Crystal	Space group	System	Method	Remark	Result
NaBeN	#64	-	DFT-r2SCAN	-	electron band mass 0.37 m_e
Zr₂Mn₃Ge	#12	-	DFT-r2SCAN	-	ħω_p 3.22 eV; root mean square (RMS) electron velocity on the Fermi surface 2.95 ×10⁵ m/s; ρλ 15.4 ×10⁻¹⁶ Ω m²; min. plasma freq. 2.99 eV; maximum plasma frequency 3.61 eV; ρ × λ (best axis) 13.4 ×10⁻¹⁶ Ω m²
silver gallium telluride (101)/silver aluminum telluride (101) interface, coincidence cell 2	-	-	r²SCAN+rVV10	not checked against measurements	VBO (AgGaTe₂ − AgAlTe₂) 0.23 eV; CBO (AgGaTe₂ − AgAlTe₂) -0.73 eV
Y₂Al₂Sn	#65	-	DFT-r2SCAN	-	hyperbolic window width 0.00 eV; mean imaginary part of the interband dielectric function from 800 to 2500 nm 26
La₂Pd₅Si₃	#36	-	DFT-r2SCAN	-	V/N 19.1 Å3/atom
NaIn3S5	Pbam	-	DFT-r2SCAN	-	mean Bader atomic volume of sodium 9.3 Å3; mean Bader atomic volume of indium 15.4 Å3; mean Bader atomic volume of sulfur 27.6 Å3
PbSnS₂	#38	-	r²SCAN+rVV10	-	min. optical phonon freq. at Γ (imag. as negative) -91.77 1/cm
Y₂MgCBi	#123	-	DFT-r2SCAN	-	imaginary part of the interband dielectric function at 3 eV 13; imaginary part of the interband dielectric function at 5 eV 7.1
Cu4PbP10	R3m	-	r²SCAN shifted to the HSE06 gap	-	ordinary index no at 589 nm (E ⊥ c) 4.54; RI at 589 nm (along c) 4.36
Pd₆Ag₅S	#71	-	DFT-r2SCAN	-	palladium 4d density of states at the Fermi energy per eV per palladium atom 0.34; silver 4d density of states at the Fermi energy per eV per silver atom 0.051; sulfur 3p density of states at the Fermi energy per eV per sulfur atom 0.70
HfPtPdAu	#119	-	PET-OMAD-S (machine-learned potential)	-	E_form -0.84 eV/atom
MnSnSe₄	#12	-	r²SCAN+rVV10	-	lattice constant a 13.34 Å; b-axis lattice constant 3.723 Å; cell parameter along the c axis 6.446 Å; ρ_calc 5.701 g cm⁻³; average nearest-neighbor distance ⟨dNN⟩ 2.547 Å; β (conventional cell) 117.0 °
RaBa₃Ce₄As₈	#166	-	r²SCAN+rVV10	-	E_form -1.45 eV/atom
TiAu₂	#139	substitutional silver impurity at the gold site, 1 of 18 replaced	DFT-r2SCAN	-	lattice constant a 3.432 Å; cell parameter along the c axis 8.596 Å; mean dopant–neighbour distance over the 10 closest atoms 2.832 Å; change in average atomic volume 0.007 %
CsW3Cl9	P-3	-	r²SCAN+U+rVV10	-	Cs 5p orbital occupancy per atom 6.0; DOS-weighted average of E − E_VBM over occupied Cs 5p states -6.87 eV; W 5d orbital occupancy per atom 4.5; DOS-weighted average of E − E_VBM over occupied W 5d states -2.96 eV; Cl 3p orbital occupancy per atom 5.4; DOS-weighted average of E − E_VBM over occupied Cl 3p states -3.04 eV
Ga₅Al₂P₃Sb₄	#160	-	PET-OMAD-S (machine-learned potential)	-	compression modulus 59 GPa
ZnCrF₅	#14	-	r²SCAN+U	-	energy above the convex hull 50 meV atom⁻¹; ρ_calc 4.17 g cm⁻³
MnNiAl₂	#123	-	DFT-r2SCAN	-	hyperbolic window width 0.00 eV; mean imaginary part of the interband dielectric function from 800 to 2500 nm 25
CuZn₂AlTe₄	#39	-	DFT-r2SCAN	doubtful	electron band mass 0.14 m_e
strontium monosulfide	#221	mobile electrons	HSE06 with spin–orbit coupling	-	max. power factor/τ (T = 300 K) 11 ×10¹⁰ W/(m K² s); max. power factor/τ (T = 600 K) 38 ×10¹⁰ W/(m K² s); max. power factor/τ (T = 900 K) 72 ×10¹⁰ W/(m K² s)
Cr₂F₇	#74	-	DFT-HSE06	-	computed band gap 3.03 eV
MgAl2O4	P3m1	at 600 K	DFT-r2SCAN	-	wavenumber below which vibrational modes carry 50% of the heat current 111 1/cm; wavenumber below which vibrational modes carry 90% of the heat current 210 1/cm
Sr₂BiHfO₆	#14	-	DFT-r2SCAN	-	B 138 GPa
MgSiSbAs	#24	-	PET-MAD-S 1.6 (machine-learned potential)	-	V/N 26.7 Å3/atom